Simulation summary

r²SCAN+rVV10 gives C₁₃H₁₇NO₃ (P1̄, #2) a bulk modulus K of 13 GPa.
r²SCAN+U+rVV10 predicts that cesium lithium molybdenum bromide (Cs₂LiMoBr₆) (Fm3̄m, #225) has a VB1–VB2 splitting in the spin channel of the VBM of 0.13 eV.
r²SCAN + SOC predicts that cesium copper hydride (Cs₂CuH₃) (P6₃/mmc, #194) has a r²SCAN bandgap including SOC of 2.07 eV.
r²SCAN gives a statistically disordered mixed crystal of Sc₀.₅Zr₀.₅N (Fm3̄m, #225) a mean nearest-neighbor Sc–N bond distance of 2.27 Å and a mean nearest-neighbor Zr–N bond distance of 2.28 Å.
r²SCAN with HSE06 band edges gives F on O's site in Al2O3 (Pbcn) (site 4c at 0 0.95 0.25) (remark: further charges may be stable) an unpaired-electron count n_unp at a net charge of +1 of 0.00 and an unpaired-electron count n_unp at a net charge of 0 of 1.
r²SCAN gives HoPS (Pnma, #62) (T/K = 300) a median heat-carrier speed in the least thermally conductive direction of 1.9 km/s and a median τ of heat-carrying phonons along the direction of lowest κ of 21 ps.
r²SCAN predicts that Ca₈MgAg₂ intermetallic (Immm, #71) has a cohesive energy of 2.28 eV atom⁻¹ and a ρ of 2.37 g/cm³.
r²SCAN predicts that BaCaSi (P4/nmm) has an EFG tensor eigenvalue V_zz for Ba of 3.34 ×10²¹ V/m², an electric field gradient asymmetry η at the barium nucleus of 0.00, a magnitude of the Ba quadrupole coupling constant of 19.0 MHz, a maximum barium nuclear quadrupole resonance (NQR) frequency of 9.52 MHz, an EFG tensor eigenvalue V_zz for Ca of 0.79 ×10²¹ V/m² and an electric field gradient asymmetry η at the calcium nucleus of 0.00.
r²SCAN gives zirconium titanium indium nitride (ZrTiInN) (P3̄m1, #164) a L* of 79, a redness (a*) of -2, a color parameter b* of 3 and a C* (CIELAB color) of 3.
r²SCAN predicts that Ca₅AgZn₂ intermetallic (I4/mcm, #140) has a R(450 nm) of 77 %, a R(550 nm) of 74 %, a R(633 nm) of 74 % and a R(650 nm) of 74 %.
r²SCAN with HSE06 band edges predicts that Ga on Ag's site in Ag2GaAlO4 (P-3m1) (remark: further charges may be stable) has an unpaired-electron count n_unp at a net charge of +2 of 0.00, an unpaired-electron count n_unp at a net charge of +1 of 1 and an unpaired-electron count n_unp at a net charge of 0 of 0.00.
HISS+SOC gives a thin (010)-oriented layer of CsRbTlBi intermetallic (thickness: approx. 9 Å, indexing: ordered cell) a work function φ of 2.22 eV.